compound & space group & case & method & remark & result \\
\hline
K$_3$Tl$_3$CrBr$_8$ & C2/m, No. 12 & - & r2SCAN+U+rVV10 shifted to the HSE06 gap & - & RI at 589 nm (vibration direction 15° from a) 1.79; refractive index n along [010] at λ = 589 nm 1.81; n at 589 nm along the indicatrix axis 20° from the crystallographic c axis 1.85 \\
Mg$_6$CdZnO$_8$ & P4/mmm, No. 123 & - & DFT-r2SCAN & - & magnetic moment 0.00 μB/atom \\
Y$_4$SnSe$_2$S & Imma, No. 74 & - & DFT-HSE06 & - & computed E$_g$ 0.00 eV \\
YMn2Si2C & P4/mmm & - & DFT-r2SCAN & - & reflectivity at 450 nm 47 %; reflectivity at 550 nm 48 %; reflectivity at 633 nm 51 %; reflectivity at 650 nm 52 % \\
TiSSe & P21/m & - & r2SCAN+rVV10 & - & lowest q = 0 optical phonon frequency ν$_{opt}$ (minus sign if imaginary) 34.65 cm⁻¹ \\
Na$_2$PdC$_2$ & P$\bar{3}$m1, No. 164 & - & DFT-r2SCAN & - & linear pressure coefficient of E$_g$ -2.9 meV/GPa; computed volumetric deformation potential of the energy gap 0.10 eV; computed dE_g^dir/d ln V -0.06 eV; B 35.2 GPa \\
BaZnHgGa$_2$ & Imm2, No. 44 & - & DFT (LDA) & - & DOS within ~0.2 eV of E$_F$ 0.386 states/eV per atom \\
glassy Zr–Ti (80 at.% Zr and 20 at.% Ti) & - & - & DFT-r2SCAN & a learned potential made the glass & harmonic lattice specific heat C$_V$ at 100 K 0.218 J/g·K; harmonic lattice specific heat C$_V$ at 150 K 0.259 J/g·K; harmonic lattice specific heat C$_V$ at 200 K 0.276 J/g·K; harmonic lattice specific heat C$_V$ at 250 K 0.285 J/g·K; harmonic lattice specific heat C$_V$ at 300 K 0.290 J/g·K; harmonic lattice specific heat C$_V$ at 400 K 0.295 J/g·K \\
LiSrCuCl5F & P1 & - & HISS & - & computed E$_g$ 1.74 eV \\
K2NaAlAs2 & Ibam & - & r2SCAN+rVV10 & - & K-site V$_{zz}$ -1.34 ×10²¹ V/m²; potassium electric field gradient (EFG) asymmetry parameter 0.38; K quadrupolar coupling magnitude 1.96 MHz; position of the highest-frequency peak in the potassium NQR spectrum 1.00 MHz; Na-site V$_{zz}$ 1.05 ×10²¹ V/m²; sodium electric field gradient (EFG) asymmetry parameter 0.66 \\
BiAuBr6 & P-1 & - & DFT-HSE06 & - & computed E$_g$ 2.11 eV \\
Mn(H$_2$PO$_4$)$_2$·2H$_2$O(100) surface & P2$_1$/c, No. 14 & terminated by a half layer of O, with H beneath & r2SCAN+U+rVV10 & - & surface energy γ 0.37 J/m2 \\
Cu$_2$CdGeTe$_4$ & Ama2, No. 40 & - & SOGGA11 & - & DOS within ~0.4 eV of E$_F$ 0.402 states/eV per atom \\
HfTa$_2$Ga & Cmcm, No. 63 & - & DFT-r2SCAN & - & width of the photon-energy range with hyperbolic dispersion 0.00 eV; interband ε$_2$ averaged over 800–2500 nm 39 \\
SrMg6Ag2 & P4/mmm & - & DFT-r2SCAN & - & average Sr Bader charge 1.38 e; average Mg Bader charge 0.49 e; average Ag Bader charge -2.17 e \\
NdEr3S6 & P21/m & Nd on Er's site, site 2e at 0.68 0.25 0.0, in the growth that favours it most & r2SCAN with HSE06 band edges & - & formation energy for E$_F$ in the middle of the band gap -0.02 eV \\
CoIr & Pmmn, No. 59 & - & DFT-r2SCAN & - & ħω_p 4.95 eV; r.m.s. Fermi speed 3.91 ×10⁵ m/s; λ × ρ$_0$ 8.66 ×10⁻¹⁶ Ω m²; ω$_p$,min 3.69 eV; Drude plasma energy (maximum over directions) 5.80 eV; ρλ product along the best axis 7.03 ×10⁻¹⁶ Ω m² \\
MoRh$_2$Cu & I4/mmm, No. 139 & - & DFT-r2SCAN & - & resistivity–mean free path product along the worst axis 11.3 ×10⁻¹⁶ Ω m² \\
KVOBr$_3$Cl & P1, No. 1 & - & rVV10 & doubtful & electron band mass 2.56 m0 \\
cubic BAs & F-43m & (110) surface, ending in BAs over BAs & DFT-r2SCAN & - & outward relaxation of surface B atoms relative to the slab center -0.37 Å; outward relaxation of surface As atoms relative to the slab center 0.17 Å \\
BaPbCdO$_2$Br$_2$ & Cm, No. 8 & - & DFT-r2SCAN & - & lowest q = 0 optical phonon frequency ν$_{opt}$ (minus sign if imaginary) 54.21 cm⁻¹ \\
LiNdSn & P6$_3$mc, No. 186 & - & DFT-r2SCAN & - & density of states at the Fermi level with spin-orbit coupling 0.17 per eV per atom \\
Ti$_4$GeC$_2$P & P$\bar{6}$m2, No. 187 & neutral missing Ti atom (V$_\text{Ti}$) (site 1 of 2), periodic cell with 32 atoms & DFT-PBEsol & - & DOS within ~0.4 eV of E$_F$ 0.449 states/eV per atom \\
WN2 & Fd-3m & O on N's site, in equilibrium with the phases into which the crystal would decompose & r2SCAN with HSE06 band edges & further charges may be stable & formation energy for E$_F$ in the middle of the band gap -0.62 eV \\
Y$_5$MgAg$_4$ & P4/mmm, No. 123 & - & DFT-r2SCAN & - & density of states at the Fermi energy 0.69 per eV per atom \\
BaAgNbS$_4$ & P2$_1$/m, No. 11 & electrons in the conduction band & HSE06+SOC & - & absolute Seebeck coefficient S(T = 300 K) at doping level N = 1e+18 cm⁻³ -719 μV/K; absolute Seebeck coefficient S(T = 300 K) at doping level N = 1e+19 cm⁻³ -520 μV/K; absolute Seebeck coefficient S(T = 300 K) at doping level N = 1e+20 cm⁻³ -325 μV/K; absolute Seebeck coefficient S(T = 300 K) at doping level N = 1e+21 cm⁻³ -146 μV/K \\
Fe$_3$Co$_2$Ni$_3$ & Immm, No. 71 & - & DFT-r2SCAN & - & V/N 11.1 Å³ per atom \\
BiIn2Se4 & P4/nnc & - & r2SCAN+rVV10 & - & VB1–VB2 splitting 0.00 eV \\
La$_2$AgP$_2$O & C2/m, No. 12 & - & SevenNet-0 (machine-learned potential) & - & ΔE$_f$ -1.70 eV per atom \\
Bi$_2$RhS$_4$Cl & C2/m, No. 12 & - & DFT-HSE06 & - & computed minimum vertical gap between the valence and conduction bands 1.58 eV; computed SOC-corrected band gap 1.25 eV; computed spin-orbit-corrected direct band-gap energy 1.47 eV \\
Y4NiMn3O12 & P-1 & - & r2SCAN+U & - & effective mass of electrons (19° from the normal to the a–c plane) 1.1 m0; electron effective mass along a direction 3° from [001] 1.2 m0; electron mass 19° off the a-axis 1.4 m0 \\
La$_2$Y$_3$PdPt & P$\bar{1}$, No. 2 & biaxial ε$_∥$ = +0.75%, (001) plane & DFT-r2SCAN & - & longest Y bond length in the first coordination shell 3.008 Å; ε$_{zz}$ (z normal to the (001) plane) -0.790 % \\